Within r2SCAN+U, MgMn4Si8O22 (space group P1) is found to have an elastic stiffness C11 of 179 GPa, an elastic stiffness C12 of 43.4 GPa, an elastic stiffness C13 of 45.8 GPa, an elastic stiffness C22 of 136 GPa, an elastic stiffness C23 of 42.5 GPa and an elastic stiffness C33 of 190 GPa.
Within r2SCAN meta-GGA, MnNi5Zn6 (space group Immm) is found to have an elastic stiffness C11 of 218 GPa, an elastic stiffness C12 of 140 GPa, an elastic stiffness C13 of 100 GPa, an elastic stiffness C22 of 169 GPa, an elastic stiffness C23 of 143 GPa and an elastic stiffness C33 of 224 GPa.
Within r2SCAN+rVV10, Ge(SO4)2 (space group C2/m) is found to have an elastic stiffness C44 of 10.7 GPa, an elastic stiffness C55 of 20.7 GPa, an elastic stiffness C66 of 9.6 GPa, an elastic stiffness C15 of -4.6 GPa, an elastic stiffness C25 of -1.8 GPa and an elastic stiffness C35 of -20.0 GPa.
Ta6NbW5 (space group Immm) was studied in r2SCAN meta-GGA, where its elastic stiffness C44 equals 57.3 GPa, its elastic stiffness C55 equals 78.1 GPa and its elastic stiffness C66 equals 60.6 GPa.
C13H13F3O2 (space group P-1) was studied in r2SCAN+rVV10, where its elastic stiffness C44 equals 6.7 GPa, its elastic stiffness C55 equals 4.3 GPa, its elastic stiffness C66 equals 5.3 GPa, its elastic stiffness C14 equals 1.6 GPa, its elastic stiffness C15 equals 1.3 GPa and its elastic stiffness C16 equals 1.0 GPa.
La2GaSb (space group Cmcm) was studied in r2SCAN+rVV10, where its elastic stiffness C11 equals 105 GPa, its elastic stiffness C12 equals 32.5 GPa, its elastic stiffness C13 equals 48.8 GPa, its elastic stiffness C22 equals 65.8 GPa, its elastic stiffness C23 equals 25.9 GPa and its elastic stiffness C33 equals 96.7 GPa.
Ti2VAg (space group P4/mmm) was studied in r2SCAN meta-GGA, where its elastic stiffness C11 equals 172 GPa, its elastic stiffness C12 equals 64.1 GPa, its elastic stiffness C13 equals 105 GPa, its elastic stiffness C33 equals 131 GPa, its elastic stiffness C44 equals 52.4 GPa and its elastic stiffness C66 equals 31.6 GPa.
Within r2SCAN meta-GGA, SrTi4(AsO4)6 (space group R-3) is found to have an elastic stiffness C11 of 99.6 GPa, an elastic stiffness C12 of 14.3 GPa, an elastic stiffness C13 of 47.6 GPa, an elastic stiffness C33 of 151 GPa, an elastic stiffness C44 of 52.1 GPa and an elastic stiffness C14 of -6.4 GPa.
Ca4Ag3Ga (space group Pmm2) was studied in r2SCAN meta-GGA, where its elastic stiffness C44 equals 20.4 GPa, its elastic stiffness C55 equals 15.2 GPa and its elastic stiffness C66 equals 26.2 GPa.
Y2RuPt3Ga4 (space group P-4m2) was studied in r2SCAN meta-GGA, where its elastic stiffness C11 equals 180 GPa, its elastic stiffness C12 equals 117 GPa, its elastic stiffness C13 equals 123 GPa, its elastic stiffness C33 equals 178 GPa, its elastic stiffness C44 equals 31.0 GPa and its elastic stiffness C66 equals 45.2 GPa.
Within r2SCAN meta-GGA, VNi4Pt3 (space group I4/mmm) is found to have an elastic stiffness C11 of 332 GPa, an elastic stiffness C12 of 170 GPa, an elastic stiffness C13 of 186 GPa, an elastic stiffness C33 of 284 GPa, an elastic stiffness C44 of 137 GPa and an elastic stiffness C66 of 123 GPa.
La4Y3In4 (space group Immm) was studied in r2SCAN meta-GGA, where its elastic stiffness C11 equals 68.0 GPa, its elastic stiffness C12 equals 27.3 GPa, its elastic stiffness C13 equals 31.3 GPa, its elastic stiffness C22 equals 88.2 GPa, its elastic stiffness C23 equals 32.6 GPa and its elastic stiffness C33 equals 103 GPa.
Sr3Ti2MoO9 (space group C2/m) was studied in r2SCAN+U, where its elastic stiffness C11 equals 299 GPa, its elastic stiffness C12 equals 107 GPa, its elastic stiffness C13 equals 138 GPa, its elastic stiffness C22 equals 339 GPa, its elastic stiffness C23 equals 113 GPa and its elastic stiffness C33 equals 306 GPa.
Ti4TaRu (space group C2/m) was studied in r2SCAN meta-GGA, where its elastic stiffness C11 equals 264 GPa, its elastic stiffness C12 equals 107 GPa, its elastic stiffness C13 equals 101 GPa, its elastic stiffness C22 equals 225 GPa, its elastic stiffness C23 equals 116 GPa and its elastic stiffness C33 equals 254 GPa.
Within r2SCAN+U, MnFeF5 (space group C2/c) is found to have an elastic stiffness C11 of 187 GPa, an elastic stiffness C12 of 22.3 GPa, an elastic stiffness C13 of 63.6 GPa, an elastic stiffness C22 of 154 GPa, an elastic stiffness C23 of 55.3 GPa and an elastic stiffness C33 of 129 GPa.
LaAcO2(O2) (space group Cm) was studied in r2SCAN meta-GGA, where its elastic stiffness C11 equals 187 GPa, its elastic stiffness C12 equals 102 GPa, its elastic stiffness C13 equals 83.4 GPa, its elastic stiffness C22 equals 187 GPa, its elastic stiffness C23 equals 91.6 GPa and its elastic stiffness C33 equals 170 GPa.